Cu10Sn3 with Zn on 6 of 20 Cu sites and Ga on 3 of 6 Sn sites; DFT-r2SCAN; relative volume change upon formation from the pure elements: -7.61 %; ΔHf: -0.0288 eV/atom; energy above the convex hull of competing phases: 0.075 eV/atom